Calculated properties

Task: estimate the r2SCAN result for La2MgZrO [P4/mmm].
Answer: total magnetic moment 0.00 μB/formula unit

Q: What does HSE06 give for Fe3Rh2 [I4/mmm]?
A: The total magnetic moment is 12.17 μB/formula unit.

Q: What does r2SCAN+rVV10 give for AgMoAsS [P-6m2] (remark: the magnetic order is undecided)?
A: The total magnetic moment is 0.11 μB/formula unit.

Q: What does r2SCAN give for RuCo4NiIn2 [R-3m] (remark: another spin order may be lower)?
A: The total magnetic moment is 8.10 μB/formula unit.

Q: What does r2SCAN give for CoTiP [P-62m]?
A: The total magnetic moment is 0.55 μB/formula unit.

Q: What does LDA+U+SOC give for Co4MnSc [F-43m]?
A: The total magnetic moment is 8.00 μB/formula unit.

Task: estimate the HSE06 result for CaCd2As2 [P-3m1].
Answer: total magnetic moment 0.00 μB/formula unit

Q: What does r2SCAN give for RuTh13SrS13 [P4/mmm]?
A: The total magnetic moment is 0.00 μB/formula unit.